Calculated properties

formula	symmetry	functional	incompressibility [GPa]
BAsO3	Cc	DFT-r2SCAN	21